First-principles data

K₃Li₂Au (No. 129) by r2SCAN -> unit cell volume 549.4 Å³, number of formula units Z 2
MnPb3O8 (R-3m) by BEEF-vdW (remark: doubtful: it relaxed to a cell whose proportions differ from the given one's by over 8%) -> unit cell volume (hexagonal axes) 533.9 Å³, number of atoms in the cell 36
CaLaRu4Ge4 (P4/mmm) by PBEsol -> unit cell volume (Z = 1) 180.7 Å³
AuSn₂ (No. 166) by LDA+SOC -> unit cell volume (hexagonal axes) 215.8 Å³, number of formula units Z 3, volume per atom 23.98 Å³
InTe (indium monotelluride) (No. 221) by r2SCAN -> unit cell volume (2 atoms) 57.59 Å³
Ta₃Ru (No. 123) by LDA -> unit cell volume 64.20 Å³, number of atoms in the cell 4
SnSi₃ (No. 122) by LDA -> unit cell volume 287.1 Å³, number of formula units Z 4, volume per atom 17.94 Å³
K4Ge(P2S6)2 (C2/c) by HSE06 -> unit cell volume 2381 Å³, number of formula units Z 4
InAlPSb (Pm) by PET-OMAD-S+D3(BJ) (machine-learned potential) -> unit cell volume 208.9 Å³, number of atoms in the cell 8
Fe2Co3Cu3 (P4mm) by PBE -> unit cell volume (8 atoms) 92.47 Å³
Ni₂AuIn₂ (No. 127) by PBEsol -> unit cell volume 157.1 Å³, number of atoms in the cell 10
MoVS₄ (No. 12) by rev-vdW-DF2 -> unit cell volume (Z = 4) 416.3 Å³